First-principles data

In4Sn3Bi2 [C2/m], 119Sn Mössbauer spectrum | r2SCAN+rVV10 | average isomer shift relative to CaSnO3 or SnO2 2.59 mm/s
MgRh3In2 [Cmmm] | DFT-r2SCAN | real dielectric function ε_1(633 nm) -1.3 | ε″(633 nm) 20
CaNi2P2 [I4/mmm] | DFT-r2SCAN | heat of formation -0.93 eV/atom
trigonal Mn2NiPt9 [P-3m1], (0001) biaxial strain, ε = +1.6% | v2-sregTM | density of states within about 0.4 eV of the Fermi energy 0.929 states/eV per atom | spin polarization around the Fermi energy -4.98 % | largest local spin magnetic moment μ_spin 3.773 μ_B
rhombohedral ZnAl10O16 [R3m], Ni-on-Zn substitution | r2SCAN with HSE06 band edges (remark: further charges may be stable) | 0–0 transition energy for electron capture starting from charge state +1 4.55 eV | lattice reorganization energy λ (e⁻ capture, initial q = +1) 0.96 eV | average phonon energy for electron capture in charge state +1 87 meV | lower bound to the Huang-Rhys S factor for electron capture at a centre in charge state +1 11.1 | classical electron capture barrier ΔE_b (initial charge +1) 3.34 eV | photoluminescence peak energy for radiative recombination of a conduction-band electron with the defect in charge state +1 3.59 eV
tetragonal Hf2RuAu3 [P4mm] | DFT-r2SCAN | absorption cross section per particle volume (C_abs/V) for a small sphere immersed in water, 400 to 700 nm 8.0 μm²/μm³ | absorption cross section per particle volume (C_abs/V) for a small sphere immersed in water, 700 to 1350 nm 4.4 μm²/μm³
tetragonal Fe3CoNi12 [P4/mmm] | MEAM (force field) | G_VRH 93.31 GPa | polycrystalline Young's modulus (Hill) 240.0 GPa | stiffness matrix element C11 279.5 GPa | stiffness matrix element C12 140.8 GPa | stiffness matrix element C13 140.4 GPa | stiffness matrix element C33 281.0 GPa
monoclinic Rb2Cu(CO3)2 [C2/m] | r2SCAN+U | magnetic transition temperature (MFA) 235 K | θ_CW -235 K | magnon energy bandwidth 121 meV | largest spin-wave velocity 91 km/s
orthorhombic HfTaWMo [Pmmm], fixed TiTaWMo cell | DFT-r2SCAN | lowest optical-branch frequency at the BZ center (negative for an imaginary mode) 129.8 cm⁻¹ | total EPC strength λ 0.779 | electronic mean free path ℓ at room temperature 5.113 nm
tetragonal Rb2CaMgSb2 [P-4m2], ε_[001] = -1%, uniaxial | DFT-PBEsol (remark: doubtful) | directionally averaged hole effective mass (harmonic mean) 0.822 m0
cubic Na8SnSb4 [Fd-3m] | r2SCAN and r2SCAN+rVV10 | clamped-ion dielectric permittivity ε(∞) 6.98 | ionic part of the relative permittivity 3.74 | refraction index 2.64 | optical birefringence 0.000 | sub-bandgap reflectance 0.203 | electronic polarizability volume 63.4 Å³ per formula unit
Sc6GaSb2 [P-62m] | DFT-r2SCAN | normalized volume derivative of the magnetic moment, (V/M)(dM/dV) 0.28 | K 75.2 GPa
cubic VRhSn [F-43m] | DFT-PBEsol | lowest optical-branch frequency at the BZ center (negative for an imaginary mode) 200.2 cm⁻¹ | Tr(κ_L)/3 at room temperature 12.89 W/(m·K) | mean phonon thermal conductivity κ_ph at room temperature, excluding phonon-isotope scattering 13.36 W/(m·K)
orthorhombic La3MnS6 [Cmc21], absolute temperature 300 K | r2SCAN+rVV10 | median heat-carrier MFP 39 nm | κ-weighted median phonon speed 2.1 km/s | median τ_ph (heat carriers) 13 ps
monoclinic Ga2V3O8 [C2/c] | r2SCAN+U shifted to the HSE06 gap | static index of refraction (electronic only) 2.18 | clamped-ion dielectric permittivity ε(∞) 4.75 | index of refraction at 589 nm 2.35 | static electronic birefringence 0.153 | optical birefringence at 589 nm 0.436 | lowest photon energy with direct absorption coefficient α_dir ≥ 1 μm⁻¹ 2.00 eV
interface of Mg0.125Cd0.1875Zn0.6875O with Zn0.8125Cd0.1875O (substrate: Zn0.8125Cd0.1875O(0001)) | HSE06 + SOC (remark: this method failed a lab check: barrier for holes) | valence-band offset (Mg0.125Cd0.1875Zn0.6875O minus Zn0.8125Cd0.1875O) -0.148 eV
monoclinic La2Ir2Si2C [C2/m] | DFT-r2SCAN | reflectance at a wavelength of 450 nm 45 % | reflectance at a wavelength of 550 nm 46 % | reflectance at a wavelength of 633 nm 47 % | reflectance at a wavelength of 650 nm 47 %
(001) tetragonal MgMnSe2 surface [P-4m2], half a layer of Mn termination above Se, from the bulk band edges | DFT-HSE06 | surface EA 2.69 eV
tetragonal HgCdTe2 [P-4m2], H interstitial | r2SCAN+rVV10 with HSE06 band edges | (0/+) CTL above the VBM 0.72 eV | (0/+) CTL below the CBM 0.00 eV
tetragonal BaPdTe [I41md] | r2SCAN + SOC | valence-band spin splitting Δ_v 5 meV | spin splitting of the conduction band 0.00 meV | spin-splitting coefficient α for conduction electrons 0.19 eV Å
tetragonal K2TlCu2Cl7 [I4/mmm] | DFT-HSE06 | computed E_gap with SO coupling 0.00 eV
rhombohedral Co2InSnO6 [R3] | r2SCAN+U | effective mass of electrons 0.35 m0
cubic HgThF6 [Fm-3m] | r2SCAN shifted to the HSE06 gap + SOC | static index of refraction (electronic only) 1.43 | clamped-ion dielectric permittivity ε(∞) 2.05 | index of refraction at 589 nm 1.44 | Abbe's number 56 | lowest photon energy with direct absorption coefficient α_dir ≥ 1 μm⁻¹ 6.04 eV | computed absorption onset energy minus bandgap 0.63 eV
tetragonal Fe5Sn7 [I4mm] | DFT-r2SCAN | density ρ 7.88 g/cm³
β-NaS [P63/mmc], +2% biaxial strain in the (0001) plane | GLLB-SC | computed minimum direct energy gap 2.980 eV
I-42d CuAlSe2(101) on I-42d ZnGeAs2(101), fit 2 | DFT-HSE06 (remark: this method missed its lab check) | valence-band offset (CuAlSe2 minus ZnGeAs2) -1.16 eV | conduction-band offset (CuAlSe2 minus ZnGeAs2) 0.10 eV
monoclinic La8Ga2Ge [C2/m] | DFT-r2SCAN | La 5d partial density of states at the Fermi level per eV per La atom 0.97 | La 4f partial density of states at the Fermi level per eV per La atom 0.10 | Ga 4s partial density of states at the Fermi level per eV per Ga atom 0.022 | Ga 4p partial density of states at the Fermi level per eV per Ga atom 0.25 | Ge 4s partial density of states at the Fermi level per eV per Ge atom 0.023 | Ge 4p partial density of states at the Fermi level per eV per Ge atom 0.23
cubic Zr2H [Pn-3m] | DFT-PBEsol | average volume per atom 16.2 Å^3/atom
triclinic HgGaCl4 [P-1] | r2SCAN+D3(BJ) | average volume per atom 27.0 Å^3/atom
Zr2Pd3Pt3 [Pmmm] | DFT-r2SCAN | Zr 4d partial density of states at the Fermi level per eV per Zr atom 0.30 | Pd 4d partial density of states at the Fermi level per eV per Pd atom 0.045 | Pt 5d partial density of states at the Fermi level per eV per Pt atom 0.028
Hf0.7Nb0.3O2.15 on a GaN substrate | dielectric-dependent PBE0 (remark: a learned potential made the glass) | computed insulator bandgap E_g 5.575 eV
crystalline Nb3HfN4 on amorphous Al2O3 with 7 O/nm² between them | DFT-r2SCAN (remark: a learned potential made the glass; this method failed its lab check) | gate electrode EWF 5.652 eV